Calculated properties

compound; symmetry; system; theory; remark; result
LuRu2Si2; I4/mmm; -; r2SCAN meta-GGA; -; "nearest neighbours (Ru–Si) 2.35 Å; nearest neighbours (Lu–Ru) 3.13 Å"
Ac5U2S12; C2/m; -; r2SCAN+rVV10; -; "mean Bader basin volume (Ac) 25.4 Å³; mean Bader basin volume (U) 18.5 Å³; mean Bader basin volume (S) 33.1 Å³"
ordered Al0.8In0.2P0.4Sb0.6; Imm2; -; HSE06 hybrid DFT; -; longest distance from Al to its first shell of neighbours 2.674 Å
Au2Cu2Ni; C2/m; -; r2SCAN meta-GGA; -; "absorption of a small sphere in water (400 to 700 nm) 20 μm²/μm³; absorption of a small sphere in water (700 to 1350 nm) 4.8 μm²/μm³"
ordered Cs0.5Rb0.5H; R3m; -; PBEsol+D4; -; static dielectric constant 7.9
MAX-phase CGaV2; -; +3% biaxial strain in the (0001) plane; r2SCAN meta-GGA; without LO-TO splitting; highest zone-center phonon frequency 665 cm⁻¹
CdI6Mn2; C2/m; -; r2SCAN+U+rVV10; -; formation energy -0.72 eV per atom
FeLa3O6; Cmc21; -; a learned potential, Reuss's bound at 300 K, on a structure that the potential relaxed and DFT didn't; -; Reuss bulk modulus at 300 K by a learned potential 122.3 GPa
K2ZnBr4; P21; electrons; HSE06 + spin-orbit coupling; -; "Seebeck coefficient at 600 K (doping 1e+18 per cm³) -458 μV/K; Seebeck coefficient at 600 K (doping 1e+19 per cm³) -264 μV/K; Seebeck coefficient at 600 K (doping 1e+20 per cm³) -100 μV/K"
Ca3Ag2Zn4; C2/m; -; r2SCAN meta-GGA; -; "interband ε2 (0.5 eV) 74; interband ε2 (0.75 eV) 30; interband ε2 (1 eV) 21; interband ε2 (1.25 eV) 18; interband ε2 (1.5 eV) 15; interband ε2 (2 eV) 6.5"
FeLi3O4; P2/c; -; r2SCAN+U; -; "electron mass (at 11° from [10−1]) 5.3 m_e; electron mass (along b) 6.1 m_e; electron mass (at 10° from [101]) 12 m_e"
AlLa2Ni3Sn4; P-4m2; -; r2SCAN meta-GGA; -; "electrons per atom (filled shells, Al 3p) 2.1; band centre from the Fermi level (filled shells, Al 3p) -3.93 eV; electrons per atom (filled shells, Sn 5s) 1.3; band centre from the Fermi level (filled shells, Sn 5s) -7.89 eV; electrons per atom (filled shells, Sn 5p) 2.9; band centre from the Fermi level (filled shells, Sn 5p) -3.09 eV"